First-principles data

## K8At5Br3 [R-3m], interstitial Li
DFT-HSE06 results
(0/+1) defect level above the top of the valence band: 3.85 eV
(0/+1) defect level below the bottom of the conduction band: 0.16 eV

## MnCdTl2Cl6 [R-3, rhombohedral]
r2SCAN+U+rVV10 shifted to the HSE06 gap results
E_onset (direct absorption, α = 1/μm): 4.67 eV
computed optical absorption onset relative to Eg: 0.89 eV
E_onset (direct absorption, α = 10/μm): 5.14 eV
589 nm absorption coefficient due to k-conserving transitions: 0.00 per μm
limiting efficiency of a 0.5-micrometre-thick solar cell based on the direct absorption spectrum: 0.0 %

## Al2Si5C5N2 [R3m]
DFT-r2SCAN results
total magnetic moment per atom: 0.0 μB/atom

## simple cubic Bi
r2SCAN+rVV10 results
Bi 6s PDOS per atom integrated over occupied states: 1.9
centroid of the occupied Bi 6s PDOS (EF = 0): -10.82 eV
Bi 6p PDOS per atom integrated over occupied states: 3.1
centroid of the occupied Bi 6p PDOS (EF = 0): -2.61 eV

## Ag3RhF6 [C2/m]
DFT-r2SCAN results
formation energy relative to the convex hull: 0.0 meV atom⁻¹
cohesive energy per atom: 3.39 eV atom⁻¹
D_calc: 6.51 g/cm³

## PtZn2O4 [Imma, orthorhombic], T = 600 K
DFT-r2SCAN results
grain-interior phonon thermal conductivity parallel to a at 100 nm grain size: 4.4 W m-1 K-1
κL along b in a single 100 nm grain: 7.8 W m-1 K-1
intragranular κ_lat along the c axis (grain size 100 nm): 4.0 W m-1 K-1

## YLaTe3 [Cmcm, orthorhombic], N on the Te site, on the 4c site with fractional coordinates (0, 0.91, 0.25)
DFT-HSE06 results
(-1/0) defect level above the top of the valence band: 0.02 eV
(-1/0) defect level below the bottom of the conduction band: 0.55 eV

## Ir8Ca4As7 (001) surface [P21/m, monoclinic], a half-occupied layer of Ca termination above Ir
DFT-r2SCAN results
surface energy γ̄ (mean of top and bottom surfaces): 1.02 J/m²
mean surface stress (fxx + fyy)/2 (tension positive): 0.6 N/m